DFT results

crystal & symmetry & theory & result \\
\hline
calcite calcium carbonate & R-3c, No. 167 & r²SCAN & cell volume V (hexagonal axes, 30 atoms) 367.8 Å³ \\
rock-salt radium oxide & - & GGA-PBEsol & cell volume V 182.7 Å³; number of atoms in the cell 8 \\
hexagonal Sc$_{4}$AlC$_{2}$Pb & P-6m2, No. 187 & r²SCAN & cell volume V 145.8 Å³; number of formula units Z 1 \\
hexagonal La$_{3}$PtCu$_{2}$In$_{3}$ & P-62m, No. 189 & r²SCAN & cell volume V (9 atoms) 214.1 Å³ \\
cubic LiAg$_{3}$TiS$_{4}$ & P-43m, No. 215 & r²SCAN & cell volume V 208.7 Å³; number of formula units Z 1 \\
triclinic PrY$_{17}$Ir$_{6}$O$_{36}$ & P1, No. 1 & r²SCANh & cell volume V (60 atoms) 817.2 Å³ \\
monoclinic Ag$_{3}$SnSb & P2$_{1}$/m, No. 11 & GGA-PBEsol & cell volume V 207.6 Å³; number of atoms in the cell 10 \\
tetragonal lithium indium diselenide & P-42c, No. 112 & r²SCAN & cell volume V 419.2 Å³; number of formula units Z 4; volume per atom 26.20 Å³ \\
cubic MoH & F-43m, No. 216 & r²SCAN & cell volume V 75.44 Å³; number of atoms in the cell 8 \\
rock-salt RbBr & Fm-3m & PET-OMat-S+D3(BJ) (machine-learned potential) & cell volume V 327.1 Å³; number of atoms in the cell 8 \\
monoclinic AcBeZrN$_{3}$ & P2$_{1}$/m, No. 11 & r²SCAN & cell volume V 164.3 Å³; number of formula units Z 2; volume per atom 13.69 Å³ \\
BaMgAgZn2 & Imm2 & r²SCAN & cell volume V (10 atoms) 242.0 Å³ \\
spinel CuAl$_{5}$S$_{8}$ & - & r²SCAN+rVV10 & cell volume V (Z = 4) 978.9 Å³ \\
Mg2CdZn2O5 & R3m & PBEsol0 & cell volume V (hexagonal axes) 370.4 Å³; number of formula units Z 3 \\
orthorhombic ScCuO$_{3}$ & Pbcm, No. 57 & r²SCAN & cell volume V (Z = 4) 213.5 Å³; volume per atom 10.67 Å³ \\
rhombohedral MgAlInHfO$_{6}$ & R3, No. 146 & MACE-MPA-0 (machine-learned potential) & cell volume V (hexagonal axes, 30 atoms) 340.0 Å³; volume per atom 11.33 Å³ \\